Simulation summary

r2SCAN+U gives Mn₃O₄ (manganese oxide) [Cmmm] a computed smallest direct gap of 1.01 eV.
RPBE predicts that the (110) face of CsCl-type FeRh (slab thickness = 12.6 Å) (remark: doubtful: it includes the strain energy of another functional's geometry) has a surface formation energy of 1.79 J/m2.